Compound & Symmetry & Functional & Result \\
\hline
niobium phosphide & P-6m2 & r2SCAN meta-GGA & volume of the conventional unit cell (Z = 1) 31.96 Å³ \\
lutetium calcium sulfide (Lu2CaS4) & Fd-3m & GGA-PBE & volume of the conventional unit cell 1453 Å³; number of formula units Z 8 \\
Er4Cu(C2O4)2(HPO3)4(OH)·7H2O & P1 & r²SCANh & volume of the conventional unit cell (60 atoms) 615.6 Å³ \\
IrPS & Pmn2_1 & PET-OMat-S+D3(BJ) (machine-learned potential) & volume of the conventional unit cell (Z = 2) 92.61 Å³; volume per atom 15.43 Å³ \\
bis(hydrazine)manganese(II) chloride & C2/m & r²SCAN+rVV10 & volume of the conventional unit cell (30 atoms) 288.6 Å³ \\
MgZnGeSe3S & P1 & WC & volume of the conventional unit cell 164.4 Å³; number of atoms in the cell 7 \\
C14H14Cl2N4Zn & P2_1 & r²SCAN+rVV10 & volume of the conventional unit cell (Z = 2) 723.1 Å³; volume per atom 10.33 Å³ \\
Nb3Sn & Pm-3m & GGA-PBE & volume of the conventional unit cell (Z = 1) 75.21 Å³ \\
Sn4SSe3 & P4/mmm & GGA-PBEsol & volume of the conventional unit cell 205.5 Å³; number of formula units Z 1; volume per atom 25.69 Å³ \\
ordered Sn0.5Ge0.5O2 & Pmn2_1 & PET-OMat-S (machine-learned potential) & volume of the conventional unit cell 134.0 Å³; number of atoms in the cell 12 \\
VPtSe2Te2 & P-3m1 & rVV10 & volume of the conventional unit cell 145.7 Å³; number of atoms in the cell 6; volume per atom 24.28 Å³ \\
nickel phosphide (Ni8P) & I4/mmm & GGA-PBEsol & volume of the conventional unit cell (Z = 2) 184.8 Å³; volume per atom 10.27 Å³ \\
scandium titanium nitride (ScTi3N5) & P-1 & r2SCAN meta-GGA & volume of the conventional unit cell 196.2 Å³; number of formula units Z 2 \\
SrYAlGa3 intermetallic & R3m & r²SCAN+D3(BJ) & volume of the conventional unit cell (hexagonal axes) 369.1 Å³; number of formula units Z 3; volume per atom 20.50 Å³ \\
zinc-blende AlAs & F-43m & PBEsol+D3 & volume of the conventional unit cell 180.9 Å³; number of atoms in the cell 8 \\
rubidium bismuth fluoride (RbBiF4) & P4/mmm & r2SCAN meta-GGA & volume of the conventional unit cell (6 atoms) 104.9 Å³ \\